In$_9$Ir$_3$Ca$_2$ in Cmcm was studied in r2SCAN meta-GGA, where its states at Fermi level with spin-orbit coupling equals 0.39 per eV per atom.